Calculated properties

r2SCAN + spin-orbit coupling run on HgZn₂Se₃ in Cc (remark: The undoped crystal's own electrons and holes change the coefficient by 10 μV/K or more up to 10¹⁸ per cm³ at 900 K, and the second set's often at heavier doping and lower temperature too. Those values hang on the gap, and on giving electrons and holes the same relaxation time. r2SCAN usually makes a gap too narrow. HSE06 gives these bands a gap of 1.32 eV) finished: intrinsic S at T = 600 K (DOS scattering model) = -658 μV K⁻¹, intrinsic S at T = 900 K (DOS scattering model) = -428 μV K⁻¹